Calculated properties

[Meep, on r²SCAN+rVV10 with the gap of HSE06] bismuth copper oxyselenide (P4/nmm): extinction ratio of the wire-grid polariser at a wavelength of 248 nm = 40.6 dB, transmission of the wire grid at 248 nm = 43 %